Simulation summary

[r²SCAN] Rb₂UO₄ in I4/mmm, no. 139: hole Frohlich coupling = 5.07, hole polaron binding = 322 meV, hole polaron mass = 12 m_e, mean longitudinal polar phonon = 59 meV